DFT results

Ni5Cu2Zn4 (P-1)
functional: r2SCAN meta-GGA
plasma frequency: 4.60 eV
rms Fermi velocity: 4.01 ×10⁵ m/s
resistivity times mean free path: 10.3 ×10⁻¹⁶ Ω m²
lowest plasma frequency: 4.47 eV
highest plasma frequency: 4.78 eV
resistivity times mean free path along best axis: 9.84 ×10⁻¹⁶ Ω m²

Hf2ZrNi2Pd2P4 (Pm)
functional: r2SCAN meta-GGA
plasma frequency: 1.12 eV
rms Fermi velocity: 2.14 ×10⁵ m/s
resistivity times mean free path: 97.5 ×10⁻¹⁶ Ω m²
lowest plasma frequency: 0.90 eV
highest plasma frequency: 1.31 eV
resistivity times mean free path along best axis: 81.8 ×10⁻¹⁶ Ω m²